Fe₆Ge₂N (I4/mmm) was studied in r2SCAN, where its ρ equals 7.88 g/cm^3, its decomposition energy (negative if stable) equals 85 meV/atom, its cohesive energy of the solid equals 4.51 eV per atom and its total DOS at the Fermi energy equals 0.62 per eV per atom.
Within a learned potential, melt-quenched amorphous aluminum silicon strontium oxide (Al₀.₆₃Si₀.₂₃Sr₀.₁₄O₁.₅₄₅) is found to have a mass density of 2.990 g/cm^3, an atom density of 75.798 atoms/nm³ and a mean cation coordination number of 4.622.
Within r2SCAN, Al3InPAsSb2 (Amm2) is found to have a ρ of 4.244 g/cm^3, a mean distance to the closest neighbouring atom of 2.515 Å, a cell length a of 4.237 Å, a lattice constant b of 8.411 Å, a cell parameter along the c axis of 11.97 Å and a mean distance d_avg of the 4 nearest atoms from the In site of 2.670 Å.
MgNTi₂ (P3̄m1) was studied in r2SCAN, where its ρ equals 3.81 g/cm^3, its decomposition energy (negative if stable) equals 85 meV/atom, its cohesive energy of the solid equals 4.97 eV per atom and its total DOS at the Fermi energy equals 0.47 per eV per atom.
Within r2SCAN, As₂BaIr (Cmcm) is found to have a ρ of 8.66 g/cm^3, a decomposition energy (negative if stable) of 46 meV/atom, a cohesive energy of the solid of 4.57 eV per atom and a total DOS at the Fermi energy of 0.35 per eV per atom.
melt-quenched amorphous S-Ge-Se (26 at.% Ge and 10 at.% Se, balance S) was studied in r²SCAN+rVV10 (remark: a learned potential made the glass), where its mass density equals 2.707 g/cm^3, its Young's modulus equals 11.235 GPa, its average coordination number equals 2.520, its bond length averaged over all bonds equals 2.229 Å and its ΔE_form equals -0.204 eV per atom.
GeHf₃N₂ (P6₃/mmc) was studied in r2SCAN, where its ρ equals 12.75 g/cm^3, its mean distance to the closest neighbouring atom equals 2.342 Å, its cell length a equals 3.175 Å, its cell parameter along the c axis equals 18.99 Å and its average distance from the Hf site to its first coordination shell equals 2.251 Å.
Within r2SCAN, CuO₃W (C2/m) (no spin) is found to have a ρ of 7.29 g/cm^3, a cohesive energy of the solid of 5.85 eV per atom and a total DOS at the Fermi energy of 0.139 per eV per atom.